Simulation summary

Task: estimate the HSE06 + spin-orbit coupling result for holes in SrAlO(BO3) [Pccn, No. 56] (remark: The holes are so heavy that they may hop rather than move in bands, which the calculation assumes).
Answer: S (900 K, doping 1e+18 cm⁻³) 817 uV/K, S (900 K, doping 1e+19 cm⁻³) 619 uV/K, S (900 K, doping 1e+20 cm⁻³) 420 uV/K and S (900 K, doping 1e+21 cm⁻³) 219 uV/K

Task: estimate the r²SCAN with HSE06 band edges result for GdSi2 on top of Ge(110) (remark: 4f levels left out).
Answer: barrier height ΦBn 0.44 eV and barrier height ΦBp 0.21 eV

Q: What does DFT (r2SCAN) give for Na2U2SiO8F2 [I41/amd, No. 141]?
A: The B0 is 78 GPa.

Task: estimate the r²SCAN shifted to the HSE06 gap result for Gd2Mo3O12 [Pba2].
Answer: refractive index for 589 nm light polarised parallel to the a-axis 1.96, b-axis refractive index at 589 nm 1.96 and refractive index along the c axis at 589 nm 1.99
Experimentally, Gd2Mo3O12 (Pba2) has a refractive index of 1.848 (orthorhombic, class mm2, single crystal, at 633 nm, in the basal plane, 300 K).

Q: What does DFT (r2SCAN) give for YCo3 [Cmcm, No. 63]?
A: The average Bader charge of Y is 1.54 e and the average Bader charge of Co is -0.51 e.

Q: What does DFT (r2SCAN) give for NbFe4Ag [F-43m]?
A: The imaginary dielectric function ε2 (interband only) at 3 eV is 18 and the imaginary dielectric function ε2 (interband only) at 5 eV is 8.8.

Q: What does DFT (PBEsol) give for Hg4Zn2S3Te3 [P3m1, No. 156]?
A: The formation energy is -0.26 eV/atom.

Q: What does hybrid DFT (HSE06) give for amorphous Si88Mg12 oxynitride with 32% N (remark: a learned potential made the glass)?
A: The calculated gap with tail states is 4.351 eV.

Task: estimate the r²SCAN+SOC result for the (100) surface of PtIn5 [P21/m] (4.2 Å film).
Answer: calculated bandgap 0.00 eV

Task: estimate the r²SCAN + spin-orbit coupling result for n-type carriers in BiAsSe3 [R3m, No. 160] (remark: The undoped crystal's own electrons and holes change the coefficient by 10 μV/K or more up to 10¹⁸ per cm³ at 600 K and up to 10¹⁹ at 900 K, and the second set's often at heavier doping and lower temperature too. Those values hang on the gap, and on giving electrons and holes the same relaxation time. r2SCAN usually makes a gap too narrow. HSE06 gives these bands a gap of 0.46 eV).
Answer: maximum PF/τ at 600 K 18 ×10¹⁰ W/(m K² s) and maximum PF/τ at 900 K 40 ×10¹⁰ W/(m K² s)

Task: estimate the PET-OMAD-S (machine-learned potential) result for MoWNi8 [P4/m, No. 83].
Answer: B0 235 GPa

Task: estimate the hybrid DFT (HSE06) result for CrMo2Te4Se2 [R3m, No. 160].
Answer: calculated bandgap 0.00 eV

Q: What does DFT (r2SCAN) give for SrTiSb [I4/mmm] (-0.5% biaxial strain in the (110) plane)?
A: The out-of-plane strain normal to (110) is 0.189 %.

Task: estimate the DFT (r2SCAN) result for BeCdSe2 [Pmn21].
Answer: electron band mass 0.18 mₑ

Task: estimate the DFT (r2SCAN) result for Co3Ni2Ga4Ge2 [Immm, No. 71].
Answer: formation energy -0.18 eV/atom

Q: What does DFT (r2SCAN) give for Ba3Gd(BO3)3 [R-3]?
A: The energy above hull (E_hull) is 0.0 meV per atom, the cohesive energy (E_coh) is 6.53 eV/atom and the volumetric mass density is 5.31 g/cc.